Calculated properties

r2SCAN+rVV10 run on KSnP (P63mc) finished: net moment = 0.00 μB per atom
PBE+D3 run on antimony(III) telluride, freestanding sheet, 2L, parallel, top-layer Te over bottom-layer Sb finished: computed smallest direct gap = 0.552 eV
DFT-r2SCAN run on LiScPd3 (Cmmm) finished: density = 8.08 g/cm³, energy above competing phases = 24 meV/atom, cohesive energy = 4.31 eV/atom, states at Fermi level = 0.26 per eV per atom
DFT-r2SCAN run on VCr2Ge (P4_2/mmc) finished: net moment = 0.00 μB per atom